formula, symmetry, functional, result
PbMgF4, Cmcm, DFT-PBEsol, unit cell volume (Z = 4) 326.6 Å³
Y2Mn2FeCoGe4, C222, MACE-MPA-0 (machine-learned potential), unit cell volume 332.6 Å³; number of formula units Z 2; volume per atom 16.63 Å³
La8AuZn2, C2/m, DFT-r2SCAN, unit cell volume (Z = 2) 689.0 Å³; volume per atom 31.32 Å³
Co2NiRu5, I4/mmm, DFT-PBEsol, unit cell volume (Z = 2) 195.5 Å³
LiPt2Ga4, P4/mmm, DFT-r2SCAN, unit cell volume 109.1 Å³; number of atoms in the cell 7
SrPb4O5, C2/m, MACE-MPA-0 (machine-learned potential), unit cell volume (Z = 2) 397.6 Å³
AlBiO4, P3221, DFT-PBEsol, unit cell volume 275.9 Å³; number of formula units Z 3
spinel MgIn2S4, -, DFT-PBE, unit cell volume 1292 Å³; number of atoms in the cell 56
GaAl4P5, R3m, MACE-MPA-0 (machine-learned potential), unit cell volume (hexagonal axes) 622.1 Å³; number of formula units Z 3
V2Se3SH2, Pm, vdW-DF2, unit cell volume 132.0 Å³; number of formula units Z 1
Ge2SnSiO8, P1, MACE-MPA-0 (machine-learned potential), unit cell volume 412.2 Å³; number of formula units Z 2
NaLiSi2, C2/c, DFT-r2SCAN, unit cell volume 707.5 Å³; number of formula units Z 8